Computed values

LiInFe4O8 [F-43m]
functional: DFT-PBEsol
remark: not the ground state
volume of the unit cell (56 atoms): 604.3 Å³

Y2Mn3RuGe4 [P-4m2]
functional: DFT-r2SCAN
conventional cell volume: 177.4 Å³
number of atoms in the cell: 10
volume per atom: 17.74 Å³

Mg3CdHf4Co6 [Pm]
functional: vdW-DF2
volume of the conventional unit cell: 242.5 Å³
number of formula units Z: 1

OsSnPb [Ima2]
functional: DFT-HSE06
conventional cell volume: 245.4 Å³
number of formula units Z: 4

LiNiGa6 [P4/mmm]
functional: DFT-PBEsol
cell volume V (8 atoms): 135.5 Å³

Cd5SeTe4 [Cm]
functional: PET-MAD-S 1.6 (machine-learned potential)
unit cell volume (20 atoms): 678.3 Å³
volume per atom: 33.91 Å³

Si7C3Ge4 [Imm2]
functional: DFT-PBEsol
unit cell volume: 441.7 Å³
number of formula units Z: 2

Rb4AuI2Cl [Imma]
functional: DFT-r2SCAN
cell volume V (Z = 4): 1439 Å³
volume per atom: 44.98 Å³

Nd28C2O41 [P3]
functional: DFT-r2SCAN
volume of the conventional unit cell: 1108 Å³
number of atoms in the cell: 71

CoTi2O4 [C2/m]
functional: r2SCAN+U
cell volume V (Z = 4): 312.5 Å³

Al4P3Bi [R3m]
functional: r2SCAN+SOC
unit cell volume (hexagonal axes): 550.3 Å³
number of atoms in the cell: 24

CaSb2S4 [R-3m]
functional: r2SCAN+rVV10
cell volume V (hexagonal axes): 507.4 Å³
number of atoms in the cell: 21

ZrTiW8 [P4/m]
functional: DFT-r2SCAN
cell volume: 163.4 Å³
number of formula units Z: 1
volume per atom: 16.34 Å³

IrPd8 [I4/mmm]
functional: DFT-r2SCAN
cell volume (18 atoms): 267.7 Å³

LaSc2Mg3 [P4/mmm]
functional: DFT-r2SCAN
cell volume V: 155.0 Å³
number of atoms in the cell: 6
volume per atom: 25.83 Å³

CaMg2AsSb [P3m1]
functional: PET-OMat-S (machine-learned potential)
volume of the unit cell: 131.5 Å³
number of formula units Z: 1